DFT results

Ge1 Ni2 V1 (space group P6_3/mmc, No. 194) | r²SCAN | cell volume V 100.0 Å³ | number of atoms in the cell 8 | volume per atom 12.50 Å³
Cs3 Cu1 Hf2 Te10 (space group P-1, No. 2) | r²SCAN+rVV10 | conventional cell volume (Z = 2) 1197 Å³